Calculated properties

Compound  Space group  Case  Method  Result
MgVCrO4  I4_1/a  random substitutional alloy  r2SCAN+U  formation energy from the elements -2.7 eV atom⁻¹
Y3NO3  R-3m  -  r2SCAN meta-GGA  minimum optical phonon frequency ω_min at the Γ point (imaginary modes negative) 94.04 cm⁻¹; directionally averaged lattice thermal conductivity κL at room temperature 15.85 W m⁻¹ K⁻¹; basal-plane (⊥ c) lattice thermal conductivity at room temperature 14.70 W m⁻¹ K⁻¹; lattice thermal conductivity in the c direction at room temperature 18.16 W m⁻¹ K⁻¹; average κL at room temperature (isotopically pure) 15.86 W m⁻¹ K⁻¹